Computed values

Calculations on La4GaSi3 (space group Pmm2) with DFT-r2SCAN yield an E above hull of 3 meV atom⁻¹, a cohesive energy of 4.86 eV per atom, a N(E<sub>F</sub>) of 0.50 per eV per atom, a Sommerfeld parameter γ from the bare DOS at E<sub>F</sub> of 9.52 mJ/(mol K²) and a ρ of 5.55 g/cm^3.

Calculations on Pd<sub>5</sub>AuIn<sub>2</sub> (space group No. 55) with DFT-r2SCAN yield an E above hull of 6 meV atom⁻¹, a cohesive energy of 4.07 eV per atom, a N(E<sub>F</sub>) of 0.34 per eV per atom, a Sommerfeld parameter γ from the bare DOS at E<sub>F</sub> of 6.32 mJ/(mol K²), a ρ of 12.18 g/cm^3 and a DFT+SOC formation energy of -0.484 eV per atom.

Calculations on CrPd<sub>2</sub>Pt (space group No. 123) with DFT-r2SCAN yield an E above hull of 12 meV atom⁻¹, a cohesive energy of 4.57 eV per atom, a N(E<sub>F</sub>) of 1.22 per eV per atom, a Sommerfeld parameter γ from the bare DOS at E<sub>F</sub> of 11.48 mJ/(mol K²), a ρ of 12.91 g/cm^3 and a DFT+SOC formation energy of -0.224 eV per atom.

With DFT-r2SCAN, we obtain for MoFe<sub>2</sub>Pt<sub>8</sub> (space group No. 12) an E above hull of 51 meV atom⁻¹, a cohesive energy of 5.76 eV per atom, a N(E<sub>F</sub>) of 0.62 per eV per atom, a Sommerfeld parameter γ from the bare DOS at E<sub>F</sub> of 16.2 mJ/(mol K²), a ρ of 17.97 g/cm^3 and a DFT+SOC formation energy of -0.255 eV per atom.

With DFT-r2SCAN, we obtain for Sc<sub>8</sub>CO<sub>3</sub>N<sub>3</sub> (space group No. 166) an E above hull of 15 meV atom⁻¹, a cohesive energy of 6.53 eV per atom, a N(E<sub>F</sub>) of 0.31 per eV per atom, a Sommerfeld parameter γ from the bare DOS at E<sub>F</sub> of 10.8 mJ/(mol K²) and a ρ of 4.18 g/cm^3.

With r2SCAN, quasi-harmonic to first order, at constant pressure, with the electrons' part, if any, we obtain for Sc<sub>2</sub>InAl<sub>2</sub> (space group No. 127) a heat capacity at constant pressure at room temperature (r2SCAN) of 118.5 J/(mol K).

Calculations on Ca<sub>3</sub>Y<sub>3</sub>MnS<sub>8</sub> (space group No. 166) with DFT-r2SCAN yield an E above hull of 53 meV atom⁻¹, a cohesive energy of 5.24 eV per atom, a N(E<sub>F</sub>) of 0.20 per eV per atom, a Sommerfeld parameter γ from the bare DOS at E<sub>F</sub> of 6.9 mJ/(mol K²) and a ρ of 3.36 g/cm^3.

With DFT-r2SCAN, we obtain for MoNi<sub>5</sub>Pt<sub>6</sub> (space group No. 71) an E above hull of 6 meV atom⁻¹, a cohesive energy of 5.43 eV per atom, a N(E<sub>F</sub>) of 0.70 per eV per atom, a Sommerfeld parameter γ from the bare DOS at E<sub>F</sub> of 19.8 mJ/(mol K²), a ρ of 16.08 g/cm^3 and a DFT+SOC formation energy of -0.175 eV per atom.

Calculations on perovskite TbScO<sub>3</sub> with DFT-r2SCAN yield a heat capacity C<sub>v</sub> at 50 K of 15.5 J/(mol K), a heat capacity C<sub>v</sub> at 100 K of 39.5 J/(mol K), a heat capacity C<sub>v</sub> at 200 K of 78.5 J/(mol K), a heat capacity C<sub>v</sub> at 298 K of 98.5 J/(mol K), a heat capacity C<sub>v</sub> at 600 K of 117.0 J/(mol K) and a heat capacity C<sub>v</sub> at 1000 K of 122.0 J/(mol K).

Calculations on MnFeO2 (space group I-42d) (temperature: 300) with PET-OMat, anharmonic (SCPH), at 300 K, on a structure that the potential relaxed and DFT didn't yield a volume at room temperature from SCPH with a machine-learned potential of 13.89 Å3/atom and a vibrational entropy at room temperature from SCPH with a machine-learning potential of 105.2 J/(mol K).

Calculations on ScHfMo<sub>4</sub> (space group No. 216) (at p = 10 GPa) with PBEsol+DMFT yield a coefficient of the T-linear term in the electronic heat capacity of 11.244 mJ/(mol K²).

Calculations on CuV<sub>2</sub>F<sub>12</sub> (space group No. 2) with r2SCAN+rVV10 yield a 50 K vibrational entropy of 34 J/(mol K), a 100 K vibrational entropy of 105 J/(mol K), a 200 K vibrational entropy of 240 J/(mol K), a 298 K vibrational entropy of 350 J/(mol K), a 600 K vibrational entropy of 578 J/(mol K) and a 1000 K vibrational entropy of 760 J/(mol K).